actinium tantalum oxide (AcTaO₄) (Cmc2₁) by HSE06 → theoretical E_gap 4.79 eV
zirconium niobium tantalum germanide (ZrNbTa₂Ge₂) (P4mm) by AM05 → theoretical E_gap 0.00 eV